Calculated properties

1. ErSb/ZnS(110) Schottky junction: DFT-r2SCAN interfacial energy -0.72 J/m^2
2. C₂H₆Hg (P2₁/c, monoclinic): DD-r2SCANH calculated bandgap energy 6.79 eV
3. Sn₂PdLa₈ (C2/m, monoclinic): DFT-r2SCAN unscreened plasma energy of the conduction electrons 2.10 eV, smallest principal Drude plasma energy ħω_p 1.75 eV, lowest-energy plasmon 11.30 eV, −ε1/ε2 at 633 nm 0.20, solar absorptance of an opaque sample 40 %, daylight transmission at 10 nm thickness 25 %
4. TmAu(111)/CaMg₂Sb₂(10-11): r2SCAN+rVV10 (remark: this method failed a lab check: work of separation) ideal work of separation 1.28 J/m^2